DFT results

Task: estimate the PBEsol result for hexagonal ZrWAlC (space group P6_3mc) (same cell size and shape as NbWAlC).
Answer: DOS near EF (about ±0.2 eV) 0.448 states/eV per atom

Task: estimate the PBE result for Cr2OS2 (space group P4/mmm).
Answer: volume 21.8 Å3/atom

Task: estimate the r²SCAN result for cubic CrMnRuAl (space group F-43m).
Answer: bulk modulus 151 GPa

Q: What does r²SCAN give for tetragonal TiV4SiSb2 (space group I4/mcm)?
A: The calculated density is 6.81 g/cm3, the energy above the convex hull of competing phases is 116 meV per atom, the atomization energy per atom is 4.49 eV per atom and the DOS(EF) is 0.70 per eV per atom.

Q: What does r²SCAN+rVV10 give for ThHfSb (space group I4/mmm)?
A: The volume is 26.4 Å3/atom.

Q: What does PBEsol give for trigonal GaB2N2P (space group P3m1) (same cell size and shape as AlB2N2P)?
A: The CBM effective mass is 0.40 m₀.

Task: estimate the PBE result for 6 nm of TiN with Σ5(210) boundaries lined with Zr and F.
Answer: γGB 0.038 J m-2

Q: What does PBEsol give for orthorhombic AgCuSn2 (space group Pmm2) (same cell size and shape as AgCuAl2)?
A: The DOS near EF (about ±0.2 eV) is 0.335 states/eV per atom, the direction-averaged Drude plasma frequency is 9.978 eV and the orientation-averaged ρλ product is 6.797 10⁻¹⁶ Ω m².

Task: estimate the r²SCAN result for CdSb2O6 (space group P-31m).
Answer: volume 12.8 Å3/atom

Q: What does r²SCAN give for rhombohedral TiMoN (space group R3m)?
A: The DOS near EF (about ±0.2 eV) is 0.492 states/eV per atom, the average vF is 4.151 10⁵ m/s, the polycrystalline shear modulus in the Voigt-Reuss-Hill approximation is 62.13 GPa, the Hill Young's modulus EH is 171.9 GPa, the c11 is 413.9 GPa and the c12 is 129.5 GPa.

Q: What does r²SCANh give for rhombohedral LaCu3Se3 (space group R-3)?
A: The E_form is -0.99 eV per atom.

Q: What does r²SCAN+D4 give for orthorhombic AgHgGaSe3 (space group C222_1)?
A: The calculated minimum direct band gap is 1.02 eV.

Q: What does G0W0@HSE06 give for hexagonal cobalt monochloride (CoCl) (space group P6_3/mmc) (start: HSE06)?
A: The HSE06+G0W0 band gap is 1.69 eV, the minimum spin-conserving direct band gap (HSE06+G0W0) is 1.69 eV, the CBM spin splitting ΔE_CBM (G₀W₀/HSE06) is 0.00 eV and the exchange splitting of the valence band maximum from G0W0 on top of HSE06 is 0.00 eV.

Q: What does r²SCAN+rVV10 give for orthorhombic Ni2Te (space group Cmcm)?
A: The calculated density is 7.79 g/cm3, the atomization energy per atom is 4.18 eV per atom and the DOS(EF) is 0.693 per eV per atom.

Task: estimate the PET-MAD-S 1.6 (machine-learned potential) result for rutile tin dioxide (space group P4_2/mnm) (uniaxially strained by +0.5% along [001]).
Answer: lowest zone-center optical phonon frequency (negative if imaginary) 118.4 cm⁻¹, lattice thermal conductivity (κxx + κyy + κzz)/3 at 300 K 42.60 W/(m K), in-plane (⊥ c) lattice thermal conductivity at 300 K 35.91 W/(m K), lattice thermal conductivity parallel to c (300 K) 55.99 W/(m K) and average lattice thermal conductivity of the isotopically pure crystal at 300 K 45.09 W/(m K)
Experimentally, unstrained SnO2 (P42/mnm) has a thermal conductivity of 0.29 W/(cm K). Experimentally, unstrained SnO2 (rutile, P42/mnm) has a thermal conductivity of 55 W/(m K) (in the basal plane). Experimentally, unstrained SnO2 (tetragonal, P42/mnm) has a thermal conductivity of 51.4 W/(m K) (single crystal, along c, 298 K, laser flash).

Task: estimate the AM05 result for a (0001) slab of dhcp cobalt (space group P6_3/mmc) (d_slab = 9.9 Å).
Answer: net spin moment 1.60 μ_B/atom

Q: What does PBEsol give for trigonal Ga2AlP3 (space group P3m1)?
A: The volume is 20.2 Å3/atom.

Task: estimate the HSE06 result for trigonal InAl2N3 (space group P3m1) ((0001) plane strained biaxially by +3%, remaining dimensions unchanged).
Answer: calculated minimum direct band gap 2.262 eV

Q: What does r²SCAN give for W2Re4BeB2 (space group Pbcn)?
A: The E_form is -0.28 eV per atom.

Task: estimate the r²SCAN result for monoclinic MgSi2O5 (space group P2/c).
Answer: calculated density 2.30 g/cm3, energy above the convex hull of competing phases 46 meV per atom and atomization energy per atom 6.16 eV per atom

Task: estimate the r²SCAN result for Na2HgO2 (space group I4/mmm) (-3% biaxial strain in the (001) plane).
Answer: CBM effective mass 0.61 m₀

Q: What does r²SCAN give for LaScSi (space group I4/mmm)?
A: The bulk modulus is 65 GPa.

Q: What does r²SCAN give for orthorhombic Li4CuNBr2 (space group Immm)?
A: The calculated density is 3.20 g/cm3 and the atomization energy per atom is 3.24 eV per atom.

Task: estimate the r²SCAN+rVV10 result for cubic CsInBr3 (space group Fm-3m).
Answer: calculated minimum direct band gap 1.44 eV